Compound & Symmetry & Functional & Result \\
\hline
trigonal InBiCl6 & P312 & LDA & volume of the conventional unit cell 218.9 Å³; number of formula units Z 1 \\
monoclinic Rb2Ra2SO2 & C2/m & PBEsol & unit cell volume (14 atoms) 440.0 Å³; volume per atom 31.43 Å³ \\
CaV2O4 & I41/a & r2SCAN+U & unit-cell volume 327.0 Å³; number of atoms in the cell 28; volume per atom 11.68 Å³ \\
CsScS2 & P63/mmc & LDA & cell volume (Z = 2) 191.8 Å³ \\
monoclinic ordered Tl2Hf0.5Ti0.5O5 & P2_1/m & HSE06 & unit cell volume 421.8 Å³; number of atoms in the cell 32 \\
orthorhombic HgPNI2 & Amm2 & rev-vdW-DF2 & unit cell volume (Z = 2) 319.1 Å³ \\
tetragonal bismuth oxyiodide & - & PET-MAD-S 1.6+D3(BJ) (machine-learned potential) & unit-cell volume 144.4 Å³; number of atoms in the cell 6 \\
monoclinic Ta2WCN2 & Cm & SG4 & unit-cell volume (12 atoms) 126.7 Å³ \\
monoclinic Ag2PdSn & Pm & PBE & cell volume V (8 atoms) 146.1 Å³ \\
NbWSe4 & P-6m2 & rVV10 & unit-cell volume (Z = 1) 132.8 Å³; volume per atom 22.13 Å³ \\
tetragonal Rh4Ni & I4/m & HSE06 & cell volume V 129.5 Å³; number of atoms in the cell 10 \\
orthorhombic Cd8SSe2Te5 & Pmm2 & r2SCAN & unit cell volume 516.2 Å³; number of formula units Z 1 \\